Task: estimate the r2SCAN+U result for CuMnBr4 in P2/m.
Answer: E_f -0.80 eV atom⁻¹

Task: estimate the r2SCAN+rVV10 result for Ba2SnCl6 in P31m.
Answer: E_f -2.42 eV atom⁻¹

Task: estimate the PET-OMat-S (machine-learned potential) result for CdZn2S3 in I-4m2.
Answer: E_f -0.75 eV atom⁻¹

Q: What does r²SCAN give for TlInS2-III?
A: The E_f is -0.70 eV atom⁻¹.

Q: What does r²SCAN give for Li2CaTiO4 in Pmn2_1?
A: The E_f is -2.93 eV atom⁻¹.

Q: What does r2SCAN+rVV10 give for Li2HgO2 in I4/mmm?
A: The E_f is -1.39 eV atom⁻¹.

Task: estimate the r2SCAN+rVV10 result for Na4InBr5 in I4/mmm.
Answer: E_f -1.54 eV atom⁻¹

Q: What does r2SCAN+rVV10 give for Y2CoTe6 in Amm2?
A: The E_f is -0.83 eV atom⁻¹.

Task: estimate the r²SCAN result for Mg2NiSi in P63/mmc.
Answer: E_f -0.16 eV atom⁻¹

Task: estimate the r2SCAN+rVV10 result for RbLuMg3Se5 in P3m1.
Answer: E_f -1.64 eV atom⁻¹

Task: estimate the r2SCAN+rVV10 result for NaNbO2F2 in Pc (ISPIN = 1).
Answer: E_f -3.08 eV atom⁻¹

Q: What does r2SCAN+rVV10 give for Th3N4 in R-3m?
A: The E_f is -1.90 eV atom⁻¹.
Experiment gives it a formation enthalpy of -1290 kJ/mol, or -1.91 eV/atom (298 K).

Task: estimate the r²SCAN result for Hg2ZnTe3 in P3m1.
Answer: E_f -0.30 eV atom⁻¹

Q: What does PBEsol give for La3Th in I4/mmm?
A: The E_f is 0.05 eV atom⁻¹.

Task: estimate the PBE result for BaAu2 in P6/mmm.
Answer: E_f -0.76 eV atom⁻¹

Task: estimate the r²SCAN result for K4Au2O in I4/mmm.
Answer: E_f -0.66 eV atom⁻¹

Task: estimate the PBE result for AlBi2FeO6 in R3 (remark: doubtful: it includes the strain energy of another functional's geometry).
Answer: E_f -1.60 eV atom⁻¹

Task: estimate the r2SCAN+rVV10 result for Sr3B2Se6 in R-3c.
Answer: E_f -1.34 eV atom⁻¹

Q: What does r2SCAN+rVV10 give for Cs3OI in Pm-3m?
A: The E_f is -1.43 eV atom⁻¹.

Task: estimate the r2SCAN+rVV10 result for CsBi2CdO6 in P2 (ISPIN = 1).
Answer: E_f -1.20 eV atom⁻¹

Task: estimate the r2SCAN+rVV10 result for SrHf2O4F2 in Pbcn.
Answer: E_f -3.91 eV atom⁻¹

Task: estimate the r2SCAN+rVV10 result for AgTaCl7 in C2/m.
Answer: E_f -1.27 eV atom⁻¹

Task: estimate the PBEsol result for Ta3W3Al2 in R32.
Answer: E_f -0.11 eV atom⁻¹

Task: estimate the r²SCAN result for Ag4SiO4 in P4_2/n.
Answer: E_f -1.11 eV atom⁻¹